Within DFT-r2SCAN, calcium oxide (CaO$_2$) (space group Immm, orthorhombic) is found to have a S$_{vib}$ at 50 K of 2.1 J/(mol K), a S$_{vib}$ at 100 K of 12.3 J/(mol K), a S$_{vib}$ at 200 K of 39.3 J/(mol K), a S$_{vib}$ at 298 K of 61.5 J/(mol K), a S$_{vib}$ at 600 K of 107.4 J/(mol K) and a S$_{vib}$ at 1000 K of 144.0 J/(mol K).

CsNaS (space group P4/nmm) was studied in r2SCAN+rVV10, where its S$_{vib}$ at 50 K equals 20.7 J/(mol K), its S$_{vib}$ at 100 K equals 50.7 J/(mol K), its S$_{vib}$ at 200 K equals 93.9 J/(mol K), its S$_{vib}$ at 298 K equals 121.8 J/(mol K), its S$_{vib}$ at 600 K equals 173.1 J/(mol K) and its S$_{vib}$ at 1000 K equals 210.9 J/(mol K).

Within DFT-r2SCAN, Rb5(HF2)F4·2H2O (space group Pccn) is found to have a S$_{vib}$ at 50 K of 86 J/(mol K), a S$_{vib}$ at 100 K of 216 J/(mol K), a S$_{vib}$ at 200 K of 400 J/(mol K), a S$_{vib}$ at 298 K of 522 J/(mol K), a S$_{vib}$ at 600 K of 763 J/(mol K) and a S$_{vib}$ at 1000 K of 959 J/(mol K).

ErCu4Ag (space group F-43m) was studied in DFT-r2SCAN, where its S$_{vib}$ at 50 K equals 22.8 J/(mol K), its S$_{vib}$ at 100 K equals 78.0 J/(mol K), its S$_{vib}$ at 200 K equals 163.2 J/(mol K), its S$_{vib}$ at 298 K equals 219.6 J/(mol K), its S$_{vib}$ at 600 K equals 321.6 J/(mol K) and its S$_{vib}$ at 1000 K equals 397.8 J/(mol K).

Within DFT-r2SCAN, yttrium copper silicide (Y$_3$Cu$_4$Si$_4$) (space group Immm, orthorhombic) is found to have a S$_{vib}$ at 50 K of 24 J/(mol K), a S$_{vib}$ at 100 K of 96 J/(mol K), a S$_{vib}$ at 200 K of 230 J/(mol K), a S$_{vib}$ at 298 K of 327 J/(mol K), a S$_{vib}$ at 600 K of 509 J/(mol K) and a S$_{vib}$ at 1000 K of 648 J/(mol K).

Within DFT-r2SCAN, ThMn2Ge2 (space group I4/mmm) is found to have a S$_{vib}$ at 50 K of 16.5 J/(mol K), a S$_{vib}$ at 100 K of 57.5 J/(mol K), a S$_{vib}$ at 200 K of 125.0 J/(mol K), a S$_{vib}$ at 298 K of 170.5 J/(mol K), a S$_{vib}$ at 600 K of 255.0 J/(mol K) and a S$_{vib}$ at 1000 K of 318.5 J/(mol K).

Within r2SCAN+U, CoPO4 (space group Pnma) is found to have a S$_{vib}$ at 50 K of 3.6 J/(mol K), a S$_{vib}$ at 100 K of 19.2 J/(mol K), a S$_{vib}$ at 200 K of 57.6 J/(mol K), a S$_{vib}$ at 298 K of 91.8 J/(mol K), a S$_{vib}$ at 600 K of 172.8 J/(mol K) and a S$_{vib}$ at 1000 K of 243.0 J/(mol K).

Within DFT-r2SCAN, SmOCl (space group P4/nmm, tetragonal) is found to have a S$_{vib}$ at 50 K of 7.5 J/(mol K), a S$_{vib}$ at 100 K of 25.8 J/(mol K), a S$_{vib}$ at 200 K of 58.5 J/(mol K), a S$_{vib}$ at 298 K of 82.8 J/(mol K), a S$_{vib}$ at 600 K of 131.4 J/(mol K) and a S$_{vib}$ at 1000 K of 168.6 J/(mol K).